DFT results

[PET-OMat-S+D3(BJ) (machine-learned potential)] BaAg₂HfSe₄ (space group #23): volume of the unit cell = 438.4 Å³, number of formula units Z = 2
[PBE] Sm2Fe17B3 (space group R-3m): unit-cell volume (hexagonal axes) = 832.3 Å³, number of atoms in the cell = 66, volume per atom = 12.61 Å³
[HSE06] Rb₃NbCO₈ (space group #8): unit cell volume (Z = 2) = 466.8 Å³
[r2SCAN] Hf₂Zr (space group #191): volume of the conventional unit cell (3 atoms) = 67.68 Å³, volume per atom = 22.56 Å³
[r2SCAN] 3R-silver indium oxide: cell volume (hexagonal axes) = 177.0 Å³, number of formula units Z = 3
[r2SCAN] manganese diantimonide (space group #205): conventional cell volume = 290.7 Å³, number of formula units Z = 4
[r2SCAN] InHf₂NbO₈ (space group #1): unit cell volume (Z = 1) = 138.0 Å³, volume per atom = 11.50 Å³
[r2SCAN] CaRu₂BSn₂ (space group #123): unit cell volume = 110.4 Å³, number of atoms in the cell = 6
[PBEsol] molybdenum diboride (space group #194): unit cell volume = 108.4 Å³, number of formula units Z = 4, volume per atom = 9.037 Å³
[r2SCAN] In₂Ga₂P₃As (space group #6): volume of the conventional unit cell = 188.7 Å³, number of formula units Z = 1
[vdW-DF2] In2Al2AsSb3 (space group Pmm2): conventional cell volume = 271.3 Å³, number of atoms in the cell = 8, volume per atom = 33.91 Å³
[HSE06] Sr2Ir2AlSi (space group P4mm): cell volume V (Z = 1) = 142.7 Å³
[r2SCAN] YCd₂ (space group #164): conventional cell volume (6 atoms) = 143.9 Å³
[PET-OMAD-S (machine-learned potential)] InAl₃N₄ (space group #6): unit cell volume = 93.01 Å³, number of formula units Z = 1
[SCAN] NaB₁₅ (space group #74): unit cell volume = 500.5 Å³, number of formula units Z = 4
[PBEsol] Ca₂HfZrSb₄ (space group #10): cell volume V (8 atoms) = 215.8 Å³, volume per atom = 26.98 Å³